First-principles data

r²SCAN+rVV10 shifted to the HSE06 gap run on triclinic C10H12Cl2CuN4O2 (No. 2) finished: calculated absorption threshold measured from the band-gap energy = 0.05 eV, energy at which direct absorption first reaches 10 per micrometre = 3.22 eV, 589 nm absorption coefficient due to k-conserving transitions = 0.00 per μm, photovoltaic efficiency limit of a 0.5 μm film from direct optical transitions = 11.4 %
r2SCAN run on tetragonal RhZn4 (No. 87), (110) facet finished: surface formation energy = 1.17 J m-2
r²SCAN+rVV10 run on triclinic In2TaF8 (No. 2) finished: elastic constant C11 = 77.4 GPa, elastic constant C12 = 14.7 GPa, elastic constant C13 = 10.1 GPa, elastic constant C22 = 46.0 GPa, elastic constant C23 = 27.0 GPa, elastic constant C33 = 61.0 GPa
r2SCAN run on orthorhombic BaSrTa2O7 (No. 71), at 300 K finished: median mean free path of heat-carrying phonons = 13 nm, median heat-carrier speed = 2.6 km s⁻¹, κ-weighted median phonon relaxation time = 4.8 ps